{"formula": "SbNSe", "sg": "P21/c", "xc": "r²SCAN+rVV10", "unit cell volume [Å³]": 398.0, "number of atoms in the cell": 12, "volume per atom [Å³]": 33.17}
{"formula": "zinc telluride", "sg": "R3m", "xc": "LDA", "unit cell volume (hexagonal axes) [Å³]": 485.9, "number of atoms in the cell": 18}
{"formula": "L12 Pd3Au", "sg": "Pm-3m", "xc": "EAM (force field)", "unit cell volume (4 atoms) [Å³]": 61.09, "volume per atom [Å³]": 15.27}
{"formula": "Cs2CaCl4", "sg": "I4/mmm", "xc": "PET-MAD-S 1.6 (machine-learned potential)", "unit cell volume (Z = 2) [Å³]": 500.4, "volume per atom [Å³]": 35.74}
{"formula": "NiV2S4", "sg": "C2/m", "xc": "r²SCAN", "unit cell volume [Å³]": 206.1, "number of formula units Z": 2}
{"formula": "NbHfCN", "sg": "R3m", "xc": "GGA-PBEsol", "unit cell volume (hexagonal axes) [Å³]": 135.0, "number of atoms in the cell": 12}
{"formula": "Au4MoO4", "sg": "I4/mmm", "xc": "r²SCAN", "unit cell volume [Å³]": 317.7, "number of formula units Z": 2, "volume per atom [Å³]": 17.65}
{"formula": "Rb2MoSe4", "sg": "Pnma", "xc": "r²SCAN+rVV10", "unit cell volume (Z = 4) [Å³]": 913.9, "volume per atom [Å³]": 32.64}
{"formula": "tetragonal silicon disulfide", "xc": "r²SCAN", "unit cell volume (12 atoms) [Å³]": 268.2, "volume per atom [Å³]": 22.35}
{"formula": "Zr2TiN3", "sg": "Immm", "xc": "PET-OMat-S (machine-learned potential)", "unit cell volume (Z = 2) [Å³]": 136.5}
{"formula": "bcc hafnium", "xc": "PET-OMat-S (machine-learned potential)", "unit cell volume (2 atoms) [Å³]": 44.44}
{"formula": "MgCrMoO4", "sg": "Imma", "xc": "r²SCAN+U", "unit cell volume (Z = 4) [Å³]": 314.4}
{"formula": "LaMn2As2", "sg": "I4/mmm", "xc": "GGA-PBE", "unit cell volume (Z = 2) [Å³]": 195.9, "volume per atom [Å³]": 19.59}
{"formula": "Pb2SnHg2Te5", "sg": "R3m", "xc": "MACE-MPA-0 (machine-learned potential)", "unit cell volume (hexagonal axes) [Å³]": 970.0, "number of formula units Z": 3}
{"formula": "Zr4Ti2O3", "sg": "C2/m", "xc": "LDA", "unit cell volume (18 atoms) [Å³]": 256.6}
{"formula": "RhNi2Zn3", "sg": "P4/mmm", "xc": "MACE-MPA-0 (machine-learned potential)", "unit cell volume [Å³]": 76.22, "number of atoms in the cell": 6}
{"formula": "MgCd3Zn4O8", "sg": "P3m1", "xc": "MACE-MPA-0 (machine-learned potential)", "unit cell volume [Å³]": 223.8, "number of formula units Z": 1}
{"formula": "Ca4Cu3AuGa2", "sg": "Cm", "xc": "HSE12s", "unit cell volume [Å³]": 442.2, "number of formula units Z": 2}
{"formula": "strontium yttrium oxide", "sg": "Pnma", "xc": "r²SCAN+rVV10", "unit cell volume [Å³]": 404.9, "number of atoms in the cell": 28}
{"formula": "In3BP4", "sg": "Pmm2", "xc": "r²SCAN", "unit cell volume (Z = 1) [Å³]": 173.1, "volume per atom [Å³]": 21.64}
{"formula": "KZrS2", "sg": "R-3m", "xc": "r²SCAN", "unit cell volume (hexagonal axes) [Å³]": 270.0, "number of formula units Z": 3}
{"formula": "In2AlGa3P4As2", "sg": "C2", "xc": "r²SCAN", "unit cell volume [Å³]": 548.3, "number of formula units Z": 2, "volume per atom [Å³]": 22.84}
{"formula": "NbW3Se2S2Te4", "sg": "Pm", "xc": "optB88-vdW", "unit cell volume (Z = 1) [Å³]": 287.3, "volume per atom [Å³]": 23.94}
{"formula": "PtBeZn", "sg": "P63/mmc", "xc": "r²SCAN", "unit cell volume (Z = 2) [Å³]": 74.22}
{"formula": "Ti3Au3Zn3AlGa2", "sg": "P-1", "xc": "BEEF-vdW", "unit cell volume (12 atoms) [Å³]": 195.7, "volume per atom [Å³]": 16.31}
{"formula": "mu-Nb7Fe6", "xc": "r²SCAN", "unit cell volume (hexagonal axes) [Å³]": 586.2, "number of formula units Z": 3}
{"formula": "Ca2ZrO4", "sg": "I4/mmm", "xc": "SevenNet-l3i5 (machine-learned potential)", "unit cell volume [Å³]": 208.5, "number of formula units Z": 2}
{"formula": "TlU2O6", "sg": "Fm-3m", "xc": "r²SCAN", "unit cell volume [Å³]": 610.9, "number of formula units Z": 4}
{"formula": "Y2CoMnO6", "sg": "P-6m2", "xc": "MACE-MPA-0 (machine-learned potential)", "unit cell volume [Å³]": 129.0, "number of atoms in the cell": 10}
{"formula": "NaLaFeTaO6", "sg": "F-43m", "xc": "GGA-PBE", "remark": "doubtful", "unit cell volume [Å³]": 468.5, "number of formula units Z": 4}
{"formula": "Ca2TaMoO6", "sg": "P21/c", "xc": "r²SCAN+U", "unit cell volume (20 atoms) [Å³]": 245.2, "volume per atom [Å³]": 12.26}
{"formula": "ordered GaP0.4As0.4Sb0.2", "sg": "I-4m2", "xc": "r²SCAN", "unit cell volume (20 atoms) [Å³]": 456.5}